## Fe$_{4}$Ni$_{3}$Si (#71)
r²SCAN results
elastic constant (C11): 268 GPa
elastic constant (C12): 189 GPa
elastic constant (C13): 130 GPa
elastic constant (C22): 241 GPa
elastic constant (C23): 154 GPa
elastic constant (C33): 240 GPa

## Ag$_{2}$Au$_{4}$La (#139)
r²SCAN results
elastic constant (C11): 140 GPa
elastic constant (C12): 97.6 GPa
elastic constant (C13): 77.8 GPa
elastic constant (C33): 179 GPa
elastic constant (C44): 18.1 GPa
elastic constant (C66): 30.3 GPa

## Ag$_{7}$Al$_{3}$Sr$_{2}$ (#10)
r²SCAN results
elastic constant (C46): 1.6 GPa

## Ge$_{2}$IrLaPd (#129)
r²SCAN results
elastic constant (C11): 199 GPa
elastic constant (C12): 81.9 GPa
elastic constant (C13): 125 GPa
elastic constant (C33): 181 GPa
elastic constant (C44): 49.5 GPa
elastic constant (C66): 15.8 GPa

## Mn$_{4}$Sm$_{3}$Sn$_{4}$ (#71)
r²SCAN results
elastic constant (C44): 35.2 GPa
elastic constant (C55): 47.0 GPa
elastic constant (C66): 61.8 GPa

## W2Co3Pt4 (C2/m)
r²SCAN results
elastic constant (C46): 21.7 GPa

## Ga$_{2}$In$_{4}$Sr$_{3}$ (#12)
r²SCAN results
elastic constant (C11): 74.1 GPa
elastic constant (C12): 24.5 GPa
elastic constant (C13): 15.4 GPa
elastic constant (C22): 87.9 GPa
elastic constant (C23): 26.3 GPa
elastic constant (C33): 69.0 GPa

## Hf$_{2}$InRh$_{2}$ (#127)
r²SCAN results
elastic constant (C11): 225 GPa
elastic constant (C12): 128 GPa
elastic constant (C13): 125 GPa
elastic constant (C33): 242 GPa
elastic constant (C44): 67.1 GPa
elastic constant (C66): 59.7 GPa

## BrI$_{2}$NbO (#5)
r²SCAN+rVV10 results
elastic constant (C11): 20.7 GPa
elastic constant (C12): 4.3 GPa
elastic constant (C13): 6.4 GPa
elastic constant (C22): 74.2 GPa
elastic constant (C23): 10.5 GPa
elastic constant (C33): 37.9 GPa

## CrP$_{2}$Se$_{6}$ (#146)
r²SCAN+rVV10 results
elastic constant (C11): 66.3 GPa
elastic constant (C12): 26.8 GPa
elastic constant (C13): 6.0 GPa
elastic constant (C33): 26.4 GPa
elastic constant (C44): 6.8 GPa
elastic constant (C14): 0.2 GPa

## La$_{2}$Sc$_{2}$Y$_{5}$ (#2)
r²SCAN results
elastic constant (C45): -7.9 GPa
elastic constant (C46): 5.7 GPa
elastic constant (C56): -1.9 GPa

## C$_{2}$InZr$_{3}$ (#194)
r²SCAN results
elastic constant (C11): 317 GPa
elastic constant (C12): 77.0 GPa
elastic constant (C13): 69.9 GPa
elastic constant (C33): 260 GPa
elastic constant (C44): 90.0 GPa

## Ti4Zn3Al (Pmmm)
r²SCAN results
elastic constant (C44): 81.7 GPa
elastic constant (C55): 112 GPa
elastic constant (C66): 113 GPa

## CrGaMo$_{2}$ (#40)
r²SCAN results
elastic constant (C44): 140 GPa
elastic constant (C55): 101 GPa
elastic constant (C66): 101 GPa

## BNi$_{2}$ (#70)
r²SCAN results
elastic constant (C11): 442 GPa
elastic constant (C12): 204 GPa
elastic constant (C13): 201 GPa
elastic constant (C22): 377 GPa
elastic constant (C23): 207 GPa
elastic constant (C33): 469 GPa

## FeIr$_{2}$Ni$_{4}$ (#12)
r²SCAN results
elastic constant (C44): 150 GPa
elastic constant (C55): 90.9 GPa
elastic constant (C66): 146 GPa
elastic constant (C15): -38.3 GPa
elastic constant (C25): -0.3 GPa
elastic constant (C35): 27.4 GPa

## Hf6AuIn (Pm-3)
r²SCAN results
elastic constant (C11): 249 GPa
elastic constant (C12): 57.1 GPa
elastic constant (C44): 54.2 GPa

## C$_{3}$Ti$_{2}$Zr (#164)
r²SCAN results
elastic constant (C11): 482 GPa
elastic constant (C12): 126 GPa
elastic constant (C13): 132 GPa
elastic constant (C33): 481 GPa
elastic constant (C44): 182 GPa
elastic constant (C14): 3.3 GPa

## CrO$_{24}$P$_{6}$Sn$_{3}$ (#146)
r²SCAN results
elastic constant (C11): 125 GPa
elastic constant (C12): 22.1 GPa
elastic constant (C13): 42.9 GPa
elastic constant (C33): 84.4 GPa
elastic constant (C44): 34.8 GPa
elastic constant (C14): -4.6 GPa

## Fe$_{2}$NiPt (#139)
r²SCAN results
elastic constant (C11): 243 GPa
elastic constant (C12): 182 GPa
elastic constant (C13): 161 GPa
elastic constant (C33): 316 GPa
elastic constant (C44): 102 GPa
elastic constant (C66): 129 GPa

## Ti2V2Mn (I4/mmm)
r²SCAN results
elastic constant (C11): 191 GPa
elastic constant (C12): 66.0 GPa
elastic constant (C13): 76.0 GPa
elastic constant (C33): 153 GPa
elastic constant (C44): 44.4 GPa
elastic constant (C66): 51.0 GPa

## NdTmS3 (P21/m)
r²SCAN results
elastic constant (C46): -3.5 GPa

## Ca$_{2}$Cu$_{4}$LaSi$_{4}$ (#71)
r²SCAN results
elastic constant (C44): 41.0 GPa
elastic constant (C55): 45.5 GPa
elastic constant (C66): 47.1 GPa

## AsGaO$_{3}$ (#8)
r²SCAN results
remark: elastically unstable
elastic constant (C46): 8.8 GPa

## Bi$_{2}$GaMnO$_{6}$ (#1)
r²SCAN+U results
elastic constant (C44): 70.3 GPa
elastic constant (C55): 63.2 GPa
elastic constant (C66): 52.1 GPa
elastic constant (C14): -25.9 GPa
elastic constant (C15): -8.5 GPa
elastic constant (C16): 11.9 GPa

## AgIn5Te8 (P-42m)
r²SCAN+rVV10 and r²SCAN results
elastic constant (C11): 42.3 GPa
elastic constant (C12): 27.3 GPa
elastic constant (C13): 22.0 GPa
elastic constant (C33): 38.9 GPa
elastic constant (C44): 18.5 GPa
elastic constant (C66): 24.3 GPa

## CuAlP2S6 (R3)
r²SCAN+rVV10 and r²SCAN results
elastic constant (C15): 2.1 GPa

## Cr$_{2}$Rh$_{3}$Zn (#47)
r²SCAN results
elastic constant (C11): 314 GPa
elastic constant (C12): 172 GPa
elastic constant (C13): 78.3 GPa
elastic constant (C22): 241 GPa
elastic constant (C23): 178 GPa
elastic constant (C33): 307 GPa

## Ba5Rh2Ag (I4/mcm)
r²SCAN results
elastic constant (C11): 33.9 GPa
elastic constant (C12): 15.8 GPa
elastic constant (C13): 18.1 GPa
elastic constant (C33): 25.7 GPa
elastic constant (C44): 5.9 GPa
elastic constant (C66): 5.2 GPa

## Ta14NbRh (Cmmm)
r²SCAN results
elastic constant (C44): 62.6 GPa
elastic constant (C55): 64.4 GPa
elastic constant (C66): 58.9 GPa

## In$_{3}$Mg$_{4}$Pt$_{2}$ (#12)
r²SCAN results
elastic constant (C44): 54.5 GPa
elastic constant (C55): 20.4 GPa
elastic constant (C66): 39.1 GPa
elastic constant (C15): -8.4 GPa
elastic constant (C25): 1.0 GPa
elastic constant (C35): -14.0 GPa

## Mg$_{2}$O$_{3}$Zn (#9)
r²SCAN results
elastic constant (C46): -27.5 GPa